First-principles data

K2NaInP2 (space group Ibam), electron carriers | r²SCAN + SOC | Seebeck coefficient S at T = 900 K and doping concentration 1e+18 cm⁻³ -557 uV/K | Seebeck coefficient S at T = 900 K and doping concentration 1e+19 cm⁻³ -368 uV/K | Seebeck coefficient S at T = 900 K and doping concentration 1e+20 cm⁻³ -230 uV/K | Seebeck coefficient S at T = 900 K and doping concentration 1e+21 cm⁻³ -136 uV/K
Pd8Au2Te (space group C2/m), (100) slab, 13.7 Å film | r²SCAN+SOC | density of electronic states g(E) within roughly 0.2 eV on either side of the Fermi level 0.766 states/eV per atom
Sr4FeMoO8 (space group C2/m) | HSE06 | maximum absolute site-projected moment within Fe spheres 3.99 μB | maximum absolute site-projected moment within Mo spheres 0.46 μB | maximum absolute site-projected moment within O spheres 0.12 μB
lanthanum selenite (La2(SeO3)3) (space group P-1), temperature: 300 | Boltzmann equation in the hybrid HSE06 | average κL at room temperature (HSE06, BTE) 1.04 W m-1 K-1 | lowest principal lattice thermal conductivity (LTC) at room temperature from an HSE06 phonon BTE calculation 0.83 W m-1 K-1 | anisotropy factor κ_lat(max)/κ_lat(min) at room temperature from the BTE with the HSE06 hybrid functional 1.51 | mean fractional phonon linewidth ⟨Γ/ω⟩ at room temperature from HSE06 4.7 % | relative coherence contribution to the lattice thermal conductivity at room temperature (HSE06) 34 %